First-principles data

compound  symmetry  functional  remark  result
Mg2GaSbN4  Pmn21  r²SCAN+rVV10  -  cell volume (Z = 2) 204.0 Å³
monoclinic TiPtCu2  P21/m  GGA-PBEsol  -  cell volume V (Z = 2) 106.8 Å³
griceite (lithium fluoride)  -  GGA-PBE  -  volume of the conventional unit cell 66.89 Å³; number of atoms in the cell 8
AuCu3-type YbIn3  -  BLYP  -  volume of the unit cell (4 atoms) 111.8 Å³; volume per atom 27.95 Å³
cubic CsKCrF6  F-43m  LDA  -  cell volume V (Z = 4) 575.5 Å³
tetragonal U(P2S6)2  I41/a  r²SCAN+rVV10  -  cell volume V (Z = 4) 1645 Å³
rhombohedral magnesium telluride  R3m  vdW-DF3-opt1  -  cell volume (hexagonal axes, Z = 9) 601.5 Å³; volume per atom 33.42 Å³
Mg2SnGeO6  R3  rigid-ion Morse (force field)  -  unit cell volume (hexagonal axes, 30 atoms) 311.8 Å³
monoclinic Rb2AgInBr4  P2/m  GGA-PBEsol  -  cell volume V 270.0 Å³; number of formula units Z 1; volume per atom 33.75 Å³
L12 CrNi3  -  HSE06  doubtful  unit cell volume 46.03 Å³; number of atoms in the cell 4
2H-tantalum disulfide  -  PBE+D3(BJ)  -  unit cell volume (6 atoms) 110.6 Å³
tetragonal bismuth copper oxytelluride  P4/nmm  r²SCAN  -  cell volume 156.3 Å³; number of atoms in the cell 8
Lu6AuIn  Pm-3  GGA-PBE  -  unit cell volume 207.6 Å³; number of formula units Z 1
cubic ThPdSn  F-43m  r²SCAN  -  unit cell volume 311.5 Å³; number of atoms in the cell 12; volume per atom 25.96 Å³
rhombohedral CaPt3O7  R-3  r²SCAN  -  volume of the conventional unit cell (hexagonal axes) 891.0 Å³; number of formula units Z 6; volume per atom 13.50 Å³
MgCd3O4  Pm  GGA-PBEsol  -  unit-cell volume 120.8 Å³; number of formula units Z 1
CsCl-type MgRh  Pm-3m  SCAN  -  conventional cell volume (Z = 1) 29.27 Å³; volume per atom 14.64 Å³
cubic Sc4PSe3  Pm-3m  HSE03  -  volume of the unit cell (8 atoms) 157.7 Å³
Sc2HfZn2  Cmcm  r²SCAN  -  cell volume (Z = 4) 383.0 Å³
triclinic MnPSe4  P-1  LDA  -  conventional cell volume (Z = 1) 119.1 Å³
monoclinic ordered MgSe0.25Te0.75  Cm  GGA-PBE  -  unit cell volume (16 atoms) 518.7 Å³
hexagonal MoReSe4  P-6m2  PBE+D3(BJ)  -  cell volume V (6 atoms) 116.8 Å³
tetragonal Ta3In  P4/mmm  r²SCAN+rVV10  -  volume of the conventional unit cell (4 atoms) 74.04 Å³
BaSr3Pt4Te4  C2/m  r²SCAN+D3(BJ)-ATM  -  unit cell volume 643.4 Å³; number of formula units Z 2; volume per atom 26.81 Å³